crystal  symmetry  system  method  remark  result
ordered Hf₀.₅Ti₀.₅O₂  No. 13  niobium at the titanium position  r²SCAN with HSE06 band edges  further charges may be stable  ZPL position for hole capture by a center of charge 0 3.84 eV; lattice relaxation energy for hole capture by the 0 charge state 0.82 eV; average vibrational quantum for hole capture by a center of charge 0 82 meV; lower limit of the Huang-Rhys parameter for hole capture at q = 0 9.9; PL band maximum ħω_max for radiative capture of a VBM hole in charge state 0 3.02 eV
ordered Hg₀.₅Cd₀.₅O  No. 166  nickel at the cadmium position  r²SCAN with HSE06 band edges  -  zero-phonon line for electron capture in charge state +1 0.98 eV; lattice relaxation energy for electron capture by the +1 charge state 0.56 eV; average phonon energy for electron capture in charge state +1 52 meV; lower bound on the electron–phonon coupling strength (Huang–Rhys S) for electron capture at defect charge +1 10.7; classical barrier for electron capture by multiphonon emission at a center of charge +1 0.08 eV
alpha-silicon nitride  -  strontium at the silicon position, site 6c at 0.08 0.51 0  DD-RSH-CAM  -  zero-phonon line for electron capture in charge state -1 3.62 eV; lattice relaxation energy for electron capture by the -1 charge state 1.02 eV; average phonon energy for electron capture in charge state -1 91 meV; lower bound on the electron–phonon coupling strength (Huang–Rhys S) for electron capture at defect charge -1 11.2; classical barrier for electron capture by multiphonon emission at a center of charge -1 1.67 eV; PL peak position for radiative electron capture by the -1 charge state 2.60 eV
Zr₅Ti₇O₂₄  No. 7  oxygen self-interstitial  r²SCAN with HSE06 band edges  -  ZPL position for hole capture by a center of charge -1 2.59 eV; lattice relaxation energy for hole capture by the -1 charge state 1.95 eV
HfP₂S₆  No. 43  phosphorus vacancy defect  r²SCAN+rVV10 with HSE06 band edges  -  ZPL position for hole capture by a center of charge -1 1.71 eV; lattice relaxation energy for hole capture by the -1 charge state 0.48 eV; average vibrational quantum for hole capture by a center of charge -1 41 meV; ΔE_b (classical, nonradiative hole capture, q = -1) 0.80 eV; PL band maximum ħω_max for radiative capture of a VBM hole in charge state -1 1.24 eV; luminescence band width at 300 K for capture of a hole by the defect with charge -1 0.41 eV
La₃CoWO₆S₃  No. 176  tungsten vacancy defect  r²SCAN with HSE06 band edges  -  zero-phonon line for electron capture in charge state -5 0.80 eV; lattice relaxation energy for electron capture by the -5 charge state 0.35 eV; average phonon energy for electron capture in charge state -5 35 meV; lower bound on the electron–phonon coupling strength (Huang–Rhys S) for electron capture at defect charge -5 10.1; classical barrier for electron capture by multiphonon emission at a center of charge -5 0.14 eV; PL peak position for radiative electron capture by the -5 charge state 0.45 eV
maricite-type AgMgVO₄  -  silver vacancy defect  r²SCAN with HSE06 band edges  further charges may be stable  zero-phonon line for electron capture in charge state 0 3.17 eV; lattice relaxation energy for electron capture by the 0 charge state 0.86 eV; average phonon energy for electron capture in charge state 0 59 meV; lower bound on the electron–phonon coupling strength (Huang–Rhys S) for electron capture at defect charge 0 14.5; classical barrier for electron capture by multiphonon emission at a center of charge 0 1.57 eV; PL peak position for radiative electron capture by the 0 charge state 2.32 eV
ordered Ge₀.₁₈₇₅Si₀.₈₁₂₅  No. 1  hydrogen in an interstitial position  r²SCAN with HSE06 band edges  -  zero-phonon line for electron capture in charge state 0 0.63 eV; lattice relaxation energy for electron capture by the 0 charge state 0.65 eV
ZrSi₂O₆  No. 15  phosphorus at the silicon position  r²SCAN with HSE06 band edges  further charges may be stable  ZPL position for hole capture by a center of charge 0 5.03 eV; lattice relaxation energy for hole capture by the 0 charge state 1.11 eV; average vibrational quantum for hole capture by a center of charge 0 84 meV; lower limit of the Huang-Rhys parameter for hole capture at q = 0 13.2; ΔE_b (classical, nonradiative hole capture, q = 0) 3.49 eV; PL band maximum ħω_max for radiative capture of a VBM hole in charge state 0 3.93 eV
BaGeTeO6  P312  N on O's site  r²SCAN with HSE06 band edges  -  ZPL position for hole capture by a center of charge -1 2.98 eV; lattice relaxation energy for hole capture by the -1 charge state 1.16 eV; average vibrational quantum for hole capture by a center of charge -1 59 meV; lower limit of the Huang-Rhys parameter for hole capture at q = -1 19.7; ΔE_b (classical, nonradiative hole capture, q = -1) 0.71 eV; PL band maximum ħω_max for radiative capture of a VBM hole in charge state -1 1.82 eV
lutetium gallium garnet  No. 230  magnesium at the lutetium position  r²SCAN with HSE06 band edges  further charges may be stable  zero-phonon line for electron capture in charge state 0 3.96 eV; lattice relaxation energy for electron capture by the 0 charge state 1.30 eV; average phonon energy for electron capture in charge state 0 51 meV; lower bound on the electron–phonon coupling strength (Huang–Rhys S) for electron capture at defect charge 0 25.7; classical barrier for electron capture by multiphonon emission at a center of charge 0 1.37 eV; PL peak position for radiative electron capture by the 0 charge state 2.66 eV
orthorhombic Y₂TiO₅  No. 62  zirconium at the yttrium position, site 4c at 0.14 0.25 0.56  r²SCAN with HSE06 band edges  further charges may be stable  ZPL position for hole capture by a center of charge 0 4.24 eV; lattice relaxation energy for hole capture by the 0 charge state 0.94 eV; average vibrational quantum for hole capture by a center of charge 0 78 meV; lower limit of the Huang-Rhys parameter for hole capture at q = 0 12.1; ΔE_b (classical, nonradiative hole capture, q = 0) 2.90 eV; PL band maximum ħω_max for radiative capture of a VBM hole in charge state 0 3.30 eV